Within r2SCAN, Cr3Ir5 (Amm2, orthorhombic) is found to have a N(EF) including spin-orbit coupling of 0.65 per eV per atom and a cohesive energy with SOC of 5.54 eV/atom.

Within r2SCAN, NaLi4Ag3F12 (Im-3, cubic) is found to have a net magnetization of 0.11 T and a spin polarisation at the Fermi level of 100 %.

Within r2SCAN, the (010) surface of K3SnTe3 (C2/m) is found to have an E_surf of 0.17 J/m^2.

Cs3VO(CO3)(O2)2 (Cm, monoclinic) was studied in r2SCAN, where its oxygen 2p occupation number per atom equals 4.6 and its DOS-weighted average of E − E_VBM over occupied O 2p states equals -3.48 eV.

ScTaO4 (C2/m, monoclinic) was studied in MVS, where its electron effective mass equals 0.96 mₑ.

Ca2Au2GaSn3 (Cm, monoclinic) (at 0.5 GPa) was studied in HSE06, where its volume equals 23.4 Å³/atom.

A (310)-oriented surface of LiCa4B3N6 (Im-3m, cubic) was studied in r2SCAN, where its E_surf equals 1.43 J/m^2.

MnPd2Pt (P4/mmm, tetragonal) was studied in revTPSS, where its average DOS within approximately ±0.2 eV of the Fermi level equals 0.948 states/eV per atom, its avg. Fermi velocity vF equals 3.499 10⁵ m/s, its spin polarization near the Fermi level equals 2.09 % and its largest local magnetic moment (spin contribution) equals 3.796 Bohr magnetons.

Within r2SCAN+rVV10 with HSE06 band edges, Si incorporated on the Ga sublattice in GaAl2Sb3 (Cc, monoclinic) (in the growth that favours it most) is found to have a formation energy ΔEf with the Fermi level at the center of the bandgap of 0.95 eV.

Within r2SCAN + SOC, KCa4(BO3)3 (Ama2, orthorhombic) is found to have a spin-orbit-induced spin splitting in the valence band of 0.00 meV and a spin-orbit-induced spin splitting in the conduction band of 0.00 meV.

Within r2SCAN, Heusler LiAg2In (Fm-3m, cubic) (remark: metallic, and in good metals electrons carry most of the heat) is found to have a B/G of 3.66, a vl of 3.48 km/s, a transverse elastic wave velocity vt of 1.56 km/s, an average sound velocity of 1.76 km/s, a ΘD of 201 K and a lower limit of lattice thermal conductivity of 0.54 W/(m·K).

Zn2AuGaTe4 (I-42m, tetragonal) was studied in r2SCAN+rVV10, where its energy offset between the first and second valence bands equals 0.00 eV.

Within r2SCAN, Sr2RhRuO6 (R-3, rhombohedral) (remark: may be too low, without LO-TO splitting) is found to have a phonon cutoff frequency of 709 1/cm.

VBr2Cl (Ama2) (on the lattice of TiBr2Cl) was studied in r2SCAN+rVV10, where its average nearest-neighbour interatomic distance equals 2.435 Å and its average nearest-neighbor distance at the 6-coordinate V site equals 2.460 Å.

A (11-20)-oriented surface of AlB2-type UB2 (10.7 Å film) was studied in PBEsol, where its average DOS within approximately ±0.2 eV of the Fermi level equals 1.302 states/eV per atom.

Holes in the valence band of AgInP2Se6 (P-31c, trigonal) was studied in r2SCAN + SOC (remark: The undoped crystal's own electrons and holes change the coefficient by 10 μV/K or more up to 10¹⁹ per cm³ at 900 K, and the second set's often at heavier doping and lower temperature too. Those values hang on the gap, and on giving electrons and holes the same relaxation time. r2SCAN usually makes a gap too narrow. HSE06 gives these bands a gap of 1.42 eV), where its Seebeck coefficient α for a doping density of 1e+18/cm³ at 900 K equals 38 μV/K, its Seebeck coefficient α for a doping density of 1e+19/cm³ at 900 K equals 558 μV/K, its Seebeck coefficient α for a doping density of 1e+20/cm³ at 900 K equals 379 μV/K and its Seebeck coefficient α for a doping density of 1e+21/cm³ at 900 K equals 184 μV/K.

Within r2SCAN, V2RhPd6 (C2/m) is found to have an EFG Vzz (V) of 1.60 ×10²¹ V/m², an asymmetry parameter of the electric field gradient at V of 0.54, a size of the V NMR quadrupolar coupling CQ of 2.01 MHz, a highest pure quadrupole resonance frequency of vanadium of 0.418 MHz, an EFG Vzz (Rh) of -6.28 ×10²¹ V/m² and an asymmetry parameter of the electric field gradient at Rh of 0.04.

MgGaAlGe (Pm) was studied in r2SCAN, where its Fermi-level density of states equals 0.27 per eV per atom.

Within r2SCAN+U, Mg6ZnFeO8 (Cmmm, orthorhombic) is found to have an electron density-of-states effective mass of 0.35 mₑ, an effective density of states for electrons at T = 300 K of 5.2e+18 cm^-3, an energy offset of the next same-spin conduction band of 0.52 eV, a hole effective mass of 36 mₑ, a DOS effective mass m*_DOS (holes) of 16 mₑ and a 300 K effective density of valence-band states NV of 1.6e+21 cm^-3.

Sb on Ge's site in clinopyroxene MgGeO3 (C2/c) was studied in DD-RSH-CAM, where its charge-state transition level (+/0) referenced to the VBM equals 4.84 eV, its charge-state transition level (+/0) under the CBM equals 1.80 eV, its charge-state transition level (0/-) referenced to the VBM equals 5.16 eV and its charge-state transition level (0/-) under the CBM equals 1.47 eV.

Rb2SbF5 (Cmcm, orthorhombic) was studied in r2SCAN, where its E_above_hull equals 0.0 meV atom⁻¹, its cohesive energy (E_coh) equals 3.88 eV/atom, its calculated density equals 4.32 g/cm^3 and its formation energy with SOC equals -2.823 eV/atom.

SrB4S7 (Pmn21, orthorhombic) was studied in r2SCAN, where its mean Bader charge on strontium atoms equals 1.60 e, its mean Bader charge on boron atoms equals 1.62 e and its mean Bader charge on sulfur atoms equals -1.16 e.

KHgCdCl5 (C2/c, monoclinic) was studied in r2SCAN+rVV10, where its EFG Vzz (K) equals 1.67 ×10²¹ V/m², its asymmetry parameter of the electric field gradient at K equals 0.64, its size of the K NMR quadrupolar coupling CQ equals 2.43 MHz, its highest pure quadrupole resonance frequency of potassium equals 1.30 MHz, its EFG Vzz (Cd) equals -6.46 ×10²¹ V/m² and its asymmetry parameter of the electric field gradient at Cd equals 0.37.

FrMoF4 (P4/mbm) was studied in r2SCAN+U, where its volume equals 18.8 Å³/atom.